DFT results

formula  space group  system  theory  remark  formation energy per atom [eV per atom]
La7Ga3  P6_3mc, No. 186  -  r2SCAN  -  -0.4
Zr2Zn2Ga  Cmmm, No. 65  -  r2SCAN  -  -0.4
Sc2SnTe4  Pnma, No. 62  -  HSE06  -  -1.1
CaPd4Sn2  I4/mcm, No. 140  -  r2SCAN  -  -0.7
Lu3Ni2Ge3  Cmcm, No. 63  -  r2SCAN  -  -0.8
FeTa2Te6  C2/m  -  r2SCAN+rVV10  -  -0.3
monoclinic lanthanum dititanate  -  -  HSEsol  -  -3.6
Mg2Zn3Ga8  C2/m, No. 12  -  r2SCAN  -  0.0
BaSb2Te4  Fdd2, No. 43  spin-unpolarized  HSEsol  -  -0.6
LaIrAs  I4_1md, No. 109  -  r2SCAN  -  -1.2
ZnFeP2O7  P-1, No. 2  -  r2SCAN+U  -  -2.2
Ni6ZnGa  P4/mmm, No. 123  -  r2SCAN  -  -0.2
Sr2Al3Si4  Cmce, No. 64  -  r2SCAN  -  -0.2
K27Li5Si32  R3, No. 146  -  HSE06  -  -0.1
ordered Cd0.5Zn0.5GeAs2  I-4, No. 82  -  r2SCAN  -  -0.2
AgPd2O3  P-3m1, No. 164  -  r2SCAN  -  -0.4
Cd2BN2Cl  C2/c, No. 15  -  LDA  doubtful: it includes the strain energy of another functional's geometry  -0.5
ScNb2Ge2  P4/mbm  -  r2SCAN  -  -0.6
CuRh5Se8  F-43m, No. 216  -  r2SCAN  -  -0.5
Na2TiAlTe4  P-3m1, No. 164  1/1 SL  PBEsol  -  -0.7
TaV4H4  I4/m  -  r2SCAN+rVV10  -  -0.2
ScPdAs  F-43m  -  SevenNet-l3i5+D3(BJ) (machine-learned potential)  -  -1.0
PrMn2O5  Pbam  -  r2SCAN+U  -  -2.6
ordered LaNi2Sb0.5P1.5  P-4m2, No. 115  -  r2SCAN  -  -0.9